Simulation summary

Nb1 Si1 Zr1 (Pnma) was studied in isotropic Eliashberg theory in r²SCAN, where its superconducting transition temperature from isotropic Eliashberg theory equals 0.0 K.
Within Eliashberg theory (on r²SCAN's linear response, with PBEsol's spin-orbit correction), B2 Re1 V1 (I4₁md) (spin-orbit: if heavy) is found to have a superconducting transition temperature from isotropic Eliashberg theory of 1.0 K, a r2SCAN superconducting critical temperature from the anisotropic Eliashberg equations with any spin–orbit coupling (SOC) correction applied of 1.2 K, an electron-phonon coupling constant of 0.45, a logarithmic moment ω_log of the Eliashberg spectral function at the r2SCAN level, after any spin-orbit correction of 26.0 meV, a Sommerfeld constant from r2SCAN with any spin-orbit coupling correction included of 4.96 mJ/(mol K²) and a clean-limit λL (r2SCAN, SOC-corrected where applicable) of 49 nm.